Calculations on TaS2(0001) [P63/mmc]/NiSi3P4(101) [I-42m] with r2SCAN+rVV10 (remark: this method failed a lab check: work of separation) yield a work of separation of 0.644 J m⁻².
With r2SCAN+rVV10, we obtain for VB2(10-11) [P6/mmm]/Si3N4(10-10) [P63/m] (remark: this method failed a lab check: work of separation) a work of separation of 2.96 J m⁻².